DFT results

Formula & Space group & Method & Remark & Result \\
\hline
Mo$_{4}$Ta & R-3m & HSE06 & - & unit cell volume (hexagonal axes) 237.8 Å³; number of atoms in the cell 15 \\
KH$_{3}$N$_{3}$C$_{3}$O$_{3}$Cl & R3m & PBEsol & doubtful: it relaxed to a cell whose proportions differ from the given one's by over 8% & unit cell volume (hexagonal axes) 694.6 Å³; number of formula units Z 3 \\
Ba2Ti3V2O9 & P4/mmm & PBE & - & unit cell volume (Z = 1) 193.3 Å³ \\
tantalum (Ta) & Fm-3m & ADP (force field) & - & unit cell volume (4 atoms) 76.53 Å³; volume per atom 19.13 Å³ \\
Al5BP6 & C2/m & AM05 & - & unit cell volume 371.5 Å³; number of atoms in the cell 24 \\
Bi$_{2}$CaO$_{4}$ & C2/m & PBEsol & - & unit cell volume 239.6 Å³; number of formula units Z 2 \\
ZB gallium arsenide & - & r²SCAN & - & unit cell volume (Z = 4) 181.9 Å³ \\
C$_{2}$MnW & P6$_{3}$/mmc & LDA & - & unit cell volume (8 atoms) 71.88 Å³; volume per atom 8.985 Å³ \\
C$_{12}$H$_{8}$F$_{2}$OS & P-1 & r2SCAN+rVV10 & - & unit cell volume 474.7 Å³; number of atoms in the cell 48 \\
AuBGeO$_{4}$ & I-4 & r²SCAN & - & unit cell volume (Z = 2) 170.2 Å³ \\
Pb$_{4}$SSe$_{4}$Sn & C2/m & HSE06 & - & unit cell volume (Z = 2) 567.6 Å³ \\
LuN$_{2}$Ta & P6$_{3}$/mmc & r²SCAN & - & unit cell volume (Z = 2) 92.40 Å³ \\
P$_{4}$Rb$_{7}$Zr & Pmn2$_{1}$ & r2SCAN+rVV10 & - & unit cell volume (24 atoms) 826.3 Å³; volume per atom 34.43 Å³ \\
carbon (C) & R-3 & PET-MAD-S 1.6 (machine-learned potential) & - & unit cell volume (hexagonal axes) 135.4 Å³; number of atoms in the cell 24 \\
zincblende beryllium selenide & F-43m & PBEsol+D3 & - & unit cell volume (8 atoms) 133.2 Å³ \\
Na4Hg3Ga & R-3m & r²SCAN & - & unit cell volume (hexagonal axes) 1087 Å³; number of atoms in the cell 48; volume per atom 22.65 Å³ \\
SeSnTeZn & R3m & PET-OMAD-S (machine-learned potential) & - & unit cell volume (hexagonal axes, 12 atoms) 291.4 Å³; volume per atom 24.29 Å³ \\
As$_{2}$Ga$_{5}$InP$_{4}$ & P1 & PET-OMat-S (machine-learned potential) & - & unit cell volume (12 atoms) 272.0 Å³ \\
Y7Cu3Te12 & P1 & r2SCAN+rVV10 & - & unit cell volume 674.3 Å³; number of atoms in the cell 22; volume per atom 30.65 Å³ \\
SrMg2As2 & P-3m1 & r2SCAN+rVV10 & - & unit cell volume (Z = 1) 123.9 Å³ \\
CuSc$_{2}$Y & Cmcm & PBEsol & - & unit cell volume (Z = 4) 355.5 Å³; volume per atom 22.22 Å³ \\
AgFeLiTe$_{2}$ & C2/m & PBEsol & not the ground state & unit cell volume 251.2 Å³; number of atoms in the cell 10 \\
Cu$_{4}$LiNa$_{3}$S$_{4}$ & C2/m & HSE12s & - & unit cell volume 414.7 Å³; number of formula units Z 2 \\
AgMnRbSe$_{2}$ & Cmme & r2SCAN+rVV10 & - & unit cell volume (20 atoms) 532.8 Å³ \\